DFT results

| Formula | Symmetry | Case | Method | Remark | Result |
|---|---|---|---|---|---|
| RbCuCl3 | Pbcn | - | r2SCAN+U+rVV10 | - | net magnetic moment μ 0.00 μB/atom |
| rhombohedral SbAlF6 | R-3 | - | PET-MAD-S 1.6+D3(BJ) (machine-learned potential) | - | mean atomic volume 12.9 Å³ per atom |
| CdZn3Te4 | P-43m | Te on Cd's site, in the growth that favours it most | r2SCAN+rVV10 with HSE06 band edges | further charges may be stable | formation energy (E_F = E_g/2) 1.84 eV |
| cubic CrNiRuAl | F-43m | - | DFT (r2SCAN) | - | C_abs/V of a small sphere in water (400–700 nm) 11 μm²/μm³; C_abs/V of a small sphere in water (700–1350 nm) 3.6 μm²/μm³ |
| triclinic RbZn2(SeO3)2(OH) | P-1 | - | r2SCAN shifted to the HSE06 gap | - | index of refraction at 589 nm along a principal axis tilted 26° from b 1.68; refractive index (589 nm, 35° from c) 1.78; principal refractive index at 589 nm (27° from a) 1.79 |
| rhombohedral Nb2VFe3 | R-3m | - | r2SCAN + SOC | - | orbital contribution to the Nb magnetic moment with spins oriented along the c axis -0.002 μB; m_orb(Nb) for M ∥ a -0.007 μB; m_orb(Fe) for M ∥ a 0.037 μB |
| ScNbP | Pnma | - | DFT (r2SCAN) | - | net magnetic moment μ 0.00 μB/atom |
| SrW4O12 | Im-3m | - | r2SCAN+U | - | reflectance dip wavelength 570 nm; R at the reflectance dip 0.0 % |
| monoclinic TlCoPuS3 | P2_1/m | - | DFT (r2SCAN) | - | mean atoms-in-molecules (AIM) charge on Tl 0.66 e; mean atoms-in-molecules (AIM) charge on Co 0.70 e; mean atoms-in-molecules (AIM) charge on Pu 1.85 e; mean atoms-in-molecules (AIM) charge on S -1.07 e |
| 2H-AlN | - | (Zr_{Al}–Be_{Al}) defect complex | hybrid DFT (HSE06) | shallow levels aren't counted | highest thermodynamically stable charge state 1 e; lowest stable q -1 e |
| monoclinic PtPd3Ag2 | P2_1/m | - | DFT-PBEsol | without LO-TO splitting | highest optical phonon frequency at Γ 212 cm^-1 |
| a-Ge23Se39Te38 | - | - | r2SCAN+rVV10 | a learned potential made the glass | zero-frequency dielectric constant 14.6 |